Task: estimate the r²SCAN+rVV10 result for SnCdSbP (Cc).
Answer: Cv (T = 50 K) 39.2 J/(mol K), Cv (T = 100 K) 66.4 J/(mol K), Cv (T = 200 K) 87.6 J/(mol K), Cv (T = 298 K) 93.6 J/(mol K), Cv (T = 600 K) 98.0 J/(mol K) and Cv (T = 1000 K) 99.2 J/(mol K)

Q: What does r2SCAN give for Ti₂NiS₄ (C2/m)?
A: The Cv (T = 50 K) is 25.2 J/(mol K), the Cv (T = 100 K) is 79.1 J/(mol K), the Cv (T = 200 K) is 136.5 J/(mol K), the Cv (T = 298 K) is 155.4 J/(mol K), the Cv (T = 600 K) is 169.4 J/(mol K) and the Cv (T = 1000 K) is 172.9 J/(mol K).

Q: What does r²SCAN+U give for MoCuF₆ (P1̄)?
A: The Cv (T = 50 K) is 34.4 J/(mol K), the Cv (T = 100 K) is 84.8 J/(mol K), the Cv (T = 200 K) is 140.8 J/(mol K), the Cv (T = 298 K) is 166.4 J/(mol K), the Cv (T = 600 K) is 189.6 J/(mol K) and the Cv (T = 1000 K) is 196.0 J/(mol K).

Task: estimate the r²SCAN+rVV10 result for AlAgSiSe₄ (I4̄).
Answer: Cv (T = 50 K) 58.8 J/(mol K), Cv (T = 100 K) 103.6 J/(mol K), Cv (T = 200 K) 143.5 J/(mol K), Cv (T = 298 K) 158.2 J/(mol K), Cv (T = 600 K) 170.1 J/(mol K) and Cv (T = 1000 K) 172.9 J/(mol K)

Task: estimate the r2SCAN result for V₅Se₄ (C2/m).
Answer: Cv (T = 50 K) 45.0 J/(mol K), Cv (T = 100 K) 126.9 J/(mol K), Cv (T = 200 K) 190.8 J/(mol K), Cv (T = 298 K) 207.9 J/(mol K), Cv (T = 600 K) 220.5 J/(mol K) and Cv (T = 1000 K) 223.2 J/(mol K)

Q: What does r2SCAN give for In₂IrBa (Cmcm)?
A: The Cv (T = 50 K) is 55.2 J/(mol K), the Cv (T = 100 K) is 84.0 J/(mol K), the Cv (T = 200 K) is 95.2 J/(mol K), the Cv (T = 298 K) is 97.6 J/(mol K), the Cv (T = 600 K) is 99.2 J/(mol K) and the Cv (T = 1000 K) is 99.6 J/(mol K).

Task: estimate the r2SCAN result for Fe5Ga (Cmmm).
Answer: Cv (T = 50 K) 22.8 J/(mol K), Cv (T = 100 K) 76.2 J/(mol K), Cv (T = 200 K) 123.6 J/(mol K), Cv (T = 298 K) 136.8 J/(mol K), Cv (T = 600 K) 146.4 J/(mol K) and Cv (T = 1000 K) 148.2 J/(mol K)

Task: estimate the r2SCAN result for SnRh₂Ca (Fm3̄m).
Answer: Cv (T = 50 K) 31.2 J/(mol K), Cv (T = 100 K) 66.8 J/(mol K), Cv (T = 200 K) 88.8 J/(mol K), Cv (T = 298 K) 94.8 J/(mol K), Cv (T = 600 K) 98.4 J/(mol K) and Cv (T = 1000 K) 99.2 J/(mol K)

Q: What does r2SCAN give for FeBaN₂ (Cmce)?
A: The Cv (T = 50 K) is 20.8 J/(mol K), the Cv (T = 100 K) is 42.4 J/(mol K), the Cv (T = 200 K) is 67.2 J/(mol K), the Cv (T = 298 K) is 80.0 J/(mol K), the Cv (T = 600 K) is 93.6 J/(mol K) and the Cv (T = 1000 K) is 97.2 J/(mol K).

Q: What does r2SCAN give for Zr2RuPtSb2 (I-42d)?
A: The Cv (T = 50 K) is 40.8 J/(mol K), the Cv (T = 100 K) is 97.2 J/(mol K), the Cv (T = 200 K) is 133.2 J/(mol K), the Cv (T = 298 K) is 141.6 J/(mol K), the Cv (T = 600 K) is 147.6 J/(mol K) and the Cv (T = 1000 K) is 148.8 J/(mol K).

Task: estimate the r2SCAN result for TaMnIrAl (F-43m).
Answer: Cv (T = 50 K) 16.0 J/(mol K), Cv (T = 100 K) 49.2 J/(mol K), Cv (T = 200 K) 80.4 J/(mol K), Cv (T = 298 K) 90.0 J/(mol K), Cv (T = 600 K) 97.2 J/(mol K) and Cv (T = 1000 K) 98.8 J/(mol K)

Q: What does r2SCAN give for FeCa₂N₂ (C2/m)?
A: The Cv (T = 50 K) is 13.0 J/(mol K), the Cv (T = 100 K) is 44.5 J/(mol K), the Cv (T = 200 K) is 84.5 J/(mol K), the Cv (T = 298 K) is 102.0 J/(mol K), the Cv (T = 600 K) is 118.0 J/(mol K) and the Cv (T = 1000 K) is 122.0 J/(mol K).

Task: estimate the r2SCAN result for Ag₂O₃ (Fdd2).
Answer: Cv (T = 50 K) 17.5 J/(mol K), Cv (T = 100 K) 42.0 J/(mol K), Cv (T = 200 K) 77.5 J/(mol K), Cv (T = 298 K) 97.0 J/(mol K), Cv (T = 600 K) 116.5 J/(mol K) and Cv (T = 1000 K) 121.5 J/(mol K)

Task: estimate the r2SCAN result for GeRuTe (P2₁/c).
Answer: Cv (T = 50 K) 17.1 J/(mol K), Cv (T = 100 K) 45.3 J/(mol K), Cv (T = 200 K) 65.1 J/(mol K), Cv (T = 298 K) 70.2 J/(mol K), Cv (T = 600 K) 73.5 J/(mol K) and Cv (T = 1000 K) 74.4 J/(mol K)

Task: estimate the r²SCAN+rVV10 result for InSeS (P2₁/c).
Answer: Cv (T = 50 K) 25.8 J/(mol K), Cv (T = 100 K) 48.0 J/(mol K), Cv (T = 200 K) 65.1 J/(mol K), Cv (T = 298 K) 70.2 J/(mol K), Cv (T = 600 K) 73.5 J/(mol K) and Cv (T = 1000 K) 74.4 J/(mol K)

Q: What does r²SCAN+rVV10 give for C₄H₆FN₃Zn (I4̄2d)?
A: The Cv (T = 50 K) is 30 J/(mol K), the Cv (T = 100 K) is 70 J/(mol K), the Cv (T = 200 K) is 123 J/(mol K), the Cv (T = 298 K) is 159 J/(mol K), the Cv (T = 600 K) is 240 J/(mol K) and the Cv (T = 1000 K) is 297 J/(mol K).

Task: estimate the r2SCAN result for SrAs₂O₆ (P3̄1m).
Answer: Cv (T = 50 K) 20.7 J/(mol K), Cv (T = 100 K) 55.8 J/(mol K), Cv (T = 200 K) 117.0 J/(mol K), Cv (T = 298 K) 156.6 J/(mol K), Cv (T = 600 K) 202.5 J/(mol K) and Cv (T = 1000 K) 216.0 J/(mol K)

Q: What does r2SCAN give for alpha-P₃N₅ (C2/c)?
A: The Cv (T = 50 K) is 9.6 J/(mol K), the Cv (T = 100 K) is 32.0 J/(mol K), the Cv (T = 200 K) is 75.2 J/(mol K), the Cv (T = 298 K) is 107.2 J/(mol K), the Cv (T = 600 K) is 159.2 J/(mol K) and the Cv (T = 1000 K) is 182.4 J/(mol K).
When P3N5 (monoclinic) is measured, the heat capacity is 149 J/(mol K) (298.15 K).

Q: What does r2SCAN give for Li8SnO6 (R-3)?
A: The Cv (T = 50 K) is 15 J/(mol K), the Cv (T = 100 K) is 70 J/(mol K), the Cv (T = 200 K) is 195 J/(mol K), the Cv (T = 298 K) is 267 J/(mol K), the Cv (T = 600 K) is 342 J/(mol K) and the Cv (T = 1000 K) is 362 J/(mol K).

Q: What does r²SCAN+rVV10 give for AgN₂O₆ (P2₁/c)?
A: The Cv (T = 50 K) is 40.5 J/(mol K), the Cv (T = 100 K) is 81.0 J/(mol K), the Cv (T = 200 K) is 117.0 J/(mol K), the Cv (T = 298 K) is 140.4 J/(mol K), the Cv (T = 600 K) is 185.4 J/(mol K) and the Cv (T = 1000 K) is 207.0 J/(mol K).

Task: estimate the r2SCAN result for ZrSi₂ (Pnma).
Answer: Cv (T = 50 K) 7.8 J/(mol K), Cv (T = 100 K) 30.3 J/(mol K), Cv (T = 200 K) 56.4 J/(mol K), Cv (T = 298 K) 65.4 J/(mol K), Cv (T = 600 K) 72.3 J/(mol K) and Cv (T = 1000 K) 73.8 J/(mol K)
Experimentally, ZrSi2 (Cmcm) has a heat capacity of 64.71 J/(mol K) (298.15 K).

Task: estimate the r2SCAN result for InMgYS₄ (Imma).
Answer: Cv (T = 50 K) 39.2 J/(mol K), Cv (T = 100 K) 93.8 J/(mol K), Cv (T = 200 K) 144.2 J/(mol K), Cv (T = 298 K) 159.6 J/(mol K), Cv (T = 600 K) 170.8 J/(mol K) and Cv (T = 1000 K) 172.9 J/(mol K)

Q: What does r2SCAN give for MnSr₃N₃ (P6₃/m)?
A: The Cv (T = 50 K) is 38.5 J/(mol K), the Cv (T = 100 K) is 86.1 J/(mol K), the Cv (T = 200 K) is 131.6 J/(mol K), the Cv (T = 298 K) is 150.5 J/(mol K), the Cv (T = 600 K) is 167.3 J/(mol K) and the Cv (T = 1000 K) is 172.2 J/(mol K).

Task: estimate the r²SCAN+rVV10 result for GaAs (P4₂/mnm).
Answer: Cv (T = 50 K) 14.2 J/(mol K), Cv (T = 100 K) 29.6 J/(mol K), Cv (T = 200 K) 42.6 J/(mol K), Cv (T = 298 K) 46.4 J/(mol K), Cv (T = 600 K) 49.0 J/(mol K) and Cv (T = 1000 K) 49.6 J/(mol K)
Experiment gives GaAs (zincblende, F-43m) a heat capacity of 50.6 J/(mol K) (300 K).